Calculated properties

DFT-HSE06 gives tetragonal ordered SrHf0.5Ti0.5Se3 (space group P4mm) (P = 1.5 GPa) a calculated bandgap energy of 0.00 eV.
DFT-HSE06 predicts that LiVSi2O6 clinopyroxene (space group C2/c) has a calculated bandgap energy of 3.43 eV.
DFT-HSE06 gives tetragonal AgIn3P2Se2 (space group P-4m2) a calculated bandgap energy of 0.94 eV.
DFT-r2SCAN gives monoclinic Hf4Ta5Si6N18 (space group C2/m) a calculated bandgap energy of 0.00 eV.
DFT-HSE06 predicts that tetragonal Li3PuO4 (space group I4/mmm) has a calculated bandgap energy of 2.79 eV.
r2SCAN+D3(BJ)-ATM predicts that KScS2 (space group R-3m) has a calculated bandgap energy of 2.11 eV.
r2SCAN+rVV10 predicts that trigonal GaSiTe3 (space group P-31m) has a calculated bandgap energy of 0.31 eV.
DFT-HSE06 gives KLi2NbSe4 (space group I-42m) a calculated bandgap energy of 2.34 eV.